r²SCAN gives NbNi15Ge4 [P4/mmm, no. 123] a reflectivity at 450 nm of 57 %, a reflectivity at 550 nm of 63 %, a reflectivity at 633 nm of 67 % and a reflectivity at 650 nm of 68 %.